DFT results

When CaHfRh4Si4 (P4/mmm) is calculated with r²SCAN, the average QTAIM atomic volume of Ca is 12.5 Å³, the average QTAIM atomic volume of Hf is 14.5 Å³, the average QTAIM atomic volume of Rh is 18.8 Å³ and the average QTAIM atomic volume of Si is 13.9 Å³.

We ran r²SCAN on WO3 (tungsten(VI) oxide) (Pnma) and found that its convex hull distance ΔE_hull is 40 meV per atom, its E_coh per atom is 6.40 eV per atom, its calculated density is 7.38 g/cc and its heat of formation with spin-orbit effects included is -2.258 eV per atom. Experiment gives WO3 (P21/c) a cohesive energy of 2439.8 kJ/mol, or 6.3217 eV per atom (enthalpy of atomisation at 298.15 K), a density of 7.16 g/cm³ (crystalline, approximate) and a formation enthalpy of -2.1839 eV/atom (298 K, yellow form).

When CoPd9Pt2 (P4/mmm) is calculated with r²SCAN, the magnetic moment on the cobalt atom is 2.35 μB and the magnetic moment on the platinum atom is 0.38 μB.

When PdSe (palladium(II) selenide) (P6_3/mmc) is calculated with AM05, the density of electronic states g(E) within roughly 0.2 eV on either side of the Fermi level is 0.495 states/eV per atom and the mean Fermi speed is 4.502 10⁵ m/s.

We ran r2SCAN with HSE06 band edges on a C dopant on a N site (C(N)) in Y3ONS2 (C2/m) and found that its (+3/+2) level relative to the valence band maximum is 0.37 eV, its (+3/+2) level's depth below the conduction band minimum is 2.86 eV, its (+2/+1) level relative to the valence band maximum is 0.70 eV, its (+2/+1) level's depth below the conduction band minimum is 2.53 eV, its (+1/0) level relative to the valence band maximum is 1.14 eV and its (+1/0) level's depth below the conduction band minimum is 2.10 eV.

We ran r²SCAN on SrNiCu2 (R3m) and found that its density of electronic states g(E) within roughly 0.4 eV on either side of the Fermi level is 0.504 states/eV per atom.

When Sc3Zr (Pmmn) is calculated with r²SCAN, the magnetization is 0.13 T and the electron spin polarisation at εF is -43 %.

We ran r2SCAN+U and PBEsol+U on BaSr3Co4O12 (P1) and found that its electronic dielectric constant is 6.21, its ε_ion is 11.4, its n is 2.49, its optical birefringence is 0.777, its R (below Eg) is 0.183 and its optical polarizability is 38.0 Å³ per formula unit.